| Formula | Symmetry | Theory | Unit cell volume (Z = 3) [Å³] | Volume per atom [Å³] |
|---|---|---|---|---|
| hexagonal AlPtU | No. 189 | r²SCAN | 179.1 | 19.90 |